Simulation summary

BaGeSe3 (C2/m, #12) | r2SCAN+rVV10 | EFG tensor eigenvalue Vzz for Ba: 7.55 ×10²¹ V/m² | EFG asymmetry (Ba): 0.41 | absolute value of the nuclear quadrupole coupling constant of barium: 43.1 MHz | frequency of the uppermost Ba NQR line: 22.1 MHz | EFG tensor eigenvalue Vzz for Ge: -5.71 ×10²¹ V/m² | EFG asymmetry (Ge): 0.95
Ba2AgZn4In3 (P-4m2, #115) | DFT (r2SCAN) | elastic stiffness C11: 83.7 GPa | elastic stiffness C12: 16.9 GPa | elastic stiffness C13: 38.4 GPa | elastic stiffness C33: 67.3 GPa | elastic stiffness C44: 20.1 GPa | elastic stiffness C66: 16.0 GPa